First-principles data

compound	symmetry	theory	reflectance at 450 nm [%]	reflectance at 550 nm [%]	reflectance at 633 nm [%]	reflectance at 650 nm [%]
PdMgAs	P4/nmm	r2SCAN	34	20	22	26
Mg8LaCa3	R3m	r2SCAN	51	75	78	78
Al11IrSr	C2/m	r2SCAN	71	72	72	73
Mg4Ag15Ga	P4/mmm	r2SCAN	54	82	90	91
Ba4MgAg	P4/mmm	r2SCAN	42	44	48	50
Ga4AgPt3Ba2	P-4m2	r2SCAN	51	61	62	62
Ga3HfSc	Cmcm	r2SCAN	50	49	51	52
Fe2Mn	I41/amd	r2SCAN	53	61	63	63
ScNbW4	F-43m	r2SCAN	60	61	58	59
Sr2Cu4InSn3	P-4m2	r2SCAN	40	55	62	62
La6AsSe2S3	C2/m	r2SCAN+rVV10	22	13	21	29
Ba3YB24	P4/mmm	r2SCAN	30	27	23	22